Simulation summary

trigonal Al₃As₃InP (P3m1) was studied in HSE06 hybrid DFT, where its calculated direct band gap equals 1.865 eV. tetragonal Ag₂CuTaTe₄ (P4̄2m) was studied in HSE06 hybrid DFT, where its calculated bandgap equals 1.75 eV. Al segregated at the SiO₂/Si(001) interface on the Si site, graded interface model (1.69·10¹⁴ at./cm²) was studied in HSE06 hybrid DFT (remark: includes band bending; an idealized interface; this method failed its lab check), where its ΔV_dopant (electron energy, SiO₂ − Si) equals 0.58 eV. Within PET-OMat-S (machine-learned potential), monoclinic AsGeSe₂Y₄ (P2/m) is found to have a softest optical mode frequency at q = 0 (negative if unstable) of 84.79 cm^-1. The (1 0 2̄) facet of monoclinic thallous dihydrogen phosphate (P2₁/c) (terminated by half a plane of Tl₂H over O) was studied in r2SCAN meta-GGA, where its outward relaxation of surface H atoms relative to the slab center equals -0.37 Å. monoclinic Ca₂MnNbO₆ (P2₁/m) was studied in r2SCAN+U, where its energy separation to the next valence band of the same spin equals 0.01 eV. Within HSE06 hybrid DFT, the (1 0 0) facet of orthorhombic F₃FeK₂O₄S (Pbcn) (terminated by K over F, from the bulk band edges) is found to have a surface IP of 6.99 eV. A two-dimensional crystal of S₃Se₃TiZr₂ was studied in HSE06 hybrid DFT, where its IP equals 6.27 eV. the tetragonal Hf₃Ge(110)/cubic Cu₃NbS₄(110) contact was studied in r2SCAN+rVV10 with HSE06 band edges (remark: this method failed a lab check: a barrier's change between two metals on one substrate), where its n-type barrier height equals 0.645 eV and its p-type barrier height equals 1.93 eV. rhombohedral CrF₆Fe (R3̄) (at T = 300 K) was studied in r2SCAN+U, where its ω at 50% κ_ph accumulation equals 81 cm^-1 and its ω at 90% κ_ph accumulation equals 253 cm^-1. cubic BiO₃Rb₃ (P2₁3) was studied in r2SCAN meta-GGA, where its NLO coefficient d_powder equals 0.10 pm/V, its max. d_SHG (all polarizations parallel) equals 0.13 pm/V, its optical refractive index equals 1.751 and its Miller coefficient equals 0.011 pm/V. orthorhombic FeGe₂O₆Pt (Cmmm) was studied in r2SCAN meta-GGA, where its calculated E_CBM − E_VBM over the mesh k-points only (may exceed the true E_g, taken as 0 if below 0.1 eV) equals 0.00 eV. Mn6Co5Ni (Immm) was studied in r2SCAN meta-GGA, where its bare plasma frequency ω_pl equals 3.65 eV, its v_F,rms equals 2.94 ×10⁵ m/s, its ρ·λ equals 12.4 ×10⁻¹⁶ Ω m², its smallest principal plasma frequency equals 3.54 eV, its largest intraband plasma frequency equals 3.85 eV and its product of bulk resistivity and mean free path (ρ_0λ) along the optimal axis equals 11.6 ×10⁻¹⁶ Ω m². orthorhombic BaIn₂Sb₄ (Pnma) was studied in r2SCAN meta-GGA, where its average volume per atom equals 33.4 Å³ per atom. Within optB88-vdW, trigonal As₂GaH₂InRb₂ (P3m1) (superlattice with a 3 + 3 repeat) (remark: doubtful: it includes the strain energy of another functional's geometry) is found to have a ΔE_f of -0.46 eV per atom. monoclinic Ge₄Ni₃ (C2/m) was studied in r2SCAN meta-GGA, where its abs. cross section per particle volume (small sphere in water, 400–700 nm) equals 13 μm²/μm³ and its abs. cross section per particle volume (small sphere in water, 700–1350 nm) equals 4.9 μm²/μm³. cubic Ga₂Ni₆Zr₃ (Im3̄m) was studied in r2SCAN meta-GGA, where its average QTAIM charge of Zr equals 1.33 e, its average QTAIM charge of Ni equals -0.55 e and its average QTAIM charge of Ga equals -0.36 e. The 189Os Mössbauer spectrum of ErOs2Si2 (I4/mmm) was studied in r2SCAN meta-GGA, where its Os isomer shift relative to a ¹⁸⁹Ir source equals 0.18 mm/s. Within r2SCAN meta-GGA, orthorhombic CaCu₂Zn₁₀ (Fmmm) is found to have a reflectivity for light of wavelength 450 nm of 68 %, a reflectivity for light of wavelength 550 nm of 71 %, a reflectivity for light of wavelength 633 nm of 73 % and a reflectivity for light of wavelength 650 nm of 73 %. Within r2SCAN+U, FeTa2O6 (P42/mnm) is found to have a mean phonon frequency ⟨ω⟩ for Fe atoms of 192 cm^-1, a mean phonon frequency ⟨ω⟩ for Ta atoms of 167 cm^-1 and a mean phonon frequency ⟨ω⟩ for O atoms of 450 cm^-1. hexagonal CaZn₅ (P6/mmm) was studied in r2SCAN meta-GGA, where its lightness (L*) equals 84, its CIE a* equals -3, its CIELAB b* (+ yellow, − blue) equals 0.00 and its C*_ab equals 3. Within r2SCAN+rVV10, monoclinic AuRbS₂Se (C2/c) is found to have a nearest-neighbour Se–S distance of 2.26 Å, a nearest-neighbour Au–S distance of 2.30 Å and a nearest-neighbour Rb–S distance of 3.27 Å. Ca2Bi10O17 (P1) was studied in r2SCAN and r2SCAN+rVV10 (remark: signs depend on the cell's orientation), where its r11 Pockels coefficient equals 2.71 pm/V, its r32 Pockels coefficient equals -2.03 pm/V, its r52 Pockels coefficient equals -1.76 pm/V, its r62 Pockels coefficient equals 0.92 pm/V, its r31 Pockels coefficient equals 0.86 pm/V and its r63 Pockels coefficient equals -0.74 pm/V. monoclinic C₃H₄CdIN₃S (P2₁/c) was studied in r2SCAN+rVV10, where its bulk modulus B_0 equals 12 GPa. tetragonal Ag₂SiTe₄Zn (I4̄2m) was studied in r2SCAN+rVV10, where its rms displacement of Te along c at 298 K equals 0.122 Å and its root-mean-square displacement of tellurium perpendicular to the c axis at 298 K equals 0.133 Å. Within r2SCAN+rVV10, defect chalcopyrite cadmium gallium telluride is found to have a bulk-to-shear modulus ratio of 1.81, a longitudinal sound velocity of 3.19 km/s, a transverse sound velocity of 1.80 km/s, a Debye velocity of 2.00 km/s, a Debye temperature θ_D of 188 K and a glass limit of κ_lat of 0.38 W/(m·K). Within r2SCAN with HSE06 band edges, Ta₂Ni in contact with 6H-SiC(0001̄) (remark: this method failed its lab check) is found to have an n-type barrier height of 1.03 eV and a p-type barrier height of 1.88 eV. amorphous Ag22In7Se71 was studied in r2SCAN+rVV10 (remark: a learned potential made the glass; this method failed its lab check; its conductivities tend to be low), where its κ_AF at 300 K equals 0.179 W/(m·K) and its thermal diffusivity α at 300 K equals 0.114 mm²/s. tetragonal InNiPt₂ (I4/mmm) was studied in r2SCAN meta-GGA, where its ΔE_f equals -0.36 eV per atom. tetragonal IrSnY₂ (P4/mmm) was studied in r2SCAN meta-GGA, where its real part of the relative permittivity at 633 nm equals -2.4 and its imaginary part of the dielectric function at 633 nm equals 18. A neutral C antisite on the Si site (site 2 of 2) in tetragonal C₈MoSi₇ (I4̄m2) (32 atoms per supercell, pure elements as reference) was studied in DFT (PBEsol) (remark: doubtful), where its defect formation energy equals 4.13 eV. The (001) surface of Ag3BiCd2O6 (C2/m) (ending in half a plane of Ag over 3 O) was studied in r2SCAN meta-GGA, where its workfunction equals 4.66 eV.